Computed values

Crystal & Symmetry & Case & Functional & Remark & Result \\
\hline
BaRhAuBi2 & P21/m & - & HSE06 & - & calculated band gap in the presence of spin-orbit coupling 0.00 eV \\
Sr2PdPtGa4 & Amm2 & - & r2SCAN & - & spectral width of the indefinite-permittivity range 0.00 eV; average interband ε₂ between 800 and 2500 nm 34 \\
Pb2SmAl3O8 & Pn-3m & V_O center, Wyckoff 8e, x = 0.14, y = 0.14, z = 0.14 & HSE06 & The perfect crystal gains by a distortion that a defect or a carrier set off in another calculation, so it is probably unstable at 0 K, and these numbers are for the undistorted form; 4f levels left out & double donor level (2+/+) above Ev 1.95 eV; double donor level (2+/+) below Ec 2.12 eV; donor level (+/0) above Ev 2.38 eV; donor level (+/0) below Ec 1.69 eV; acceptor level (0/-) above Ev 3.91 eV; acceptor level (0/-) below Ec 0.16 eV \\
NiSnTeO6 & P-31c & (0001) surface plane, terminated by half a plane of NiTe over 3 O & r²SCAN+U & - & calculated Eg(surface) 0.30 eV \\